Bi2I2SeTe (No. 6) | HSE06 | computed minimum vertical gap between the valence and conduction bands 2.00 eV | computed energy gap including spin-orbit interaction 0.79 eV | computed direct band gap with SOC 0.92 eV
GeRh3Y2 (No. 166), (10-11) facet, terminated by half a layer of Y over Rh | r2SCAN | WF 3.6 eV
Mg3Ru2CuSn3 (P-62m) | r2SCAN | plasma frequency ωp 3.37 eV | vF,rms 4.24 ×10⁵ m/s | electrical resistivity times electron MFP 20.5 ×10⁻¹⁶ Ω m² | plasma frequency along the direction where it is lowest 3.15 eV | ωp,max 3.48 eV | ρλ product along the best axis 20.2 ×10⁻¹⁶ Ω m²
CrNb5W4 (No. 123) | SevenNet-l3i5 (machine-learned potential) (remark: without LO-TO splitting) | highest Γ-point phonon frequency 240 1/cm